First-principles data

monoclinic GaBi (space group P21/m) was studied in r2SCAN+rVV10, where its elastic stiffness C11 equals 96.0 GPa, its elastic stiffness C12 equals 33.9 GPa, its elastic stiffness C13 equals 26.9 GPa, its elastic stiffness C22 equals 95.9 GPa, its elastic stiffness C23 equals 46.9 GPa and its elastic stiffness C33 equals 65.1 GPa.

Within r2SCAN+rVV10, monoclinic Ba2InSe4 (space group P21/m) is found to have an elastic stiffness C11 of 52.6 GPa, an elastic stiffness C12 of 22.1 GPa, an elastic stiffness C13 of 24.2 GPa, an elastic stiffness C22 of 79.2 GPa, an elastic stiffness C23 of 22.6 GPa and an elastic stiffness C33 of 58.5 GPa.